| compound | functional | result |
|---|---|---|
| CdTe(110) (F-43m) on HfSiO₄(101) (I4₁/amd) | r2SCAN+rVV10 | work of separation 0.46 J/m²; shortest distance across 2.35 Å; interface dipole 0.38 eV |
| Al(110) (Fm-3m) on Mo₃B₂(201) (P4/mbm), fit 4 | r2SCAN+rVV10 | work of separation 3.15 J/m²; shortest distance across 2.13 Å; contact potential -0.504 eV |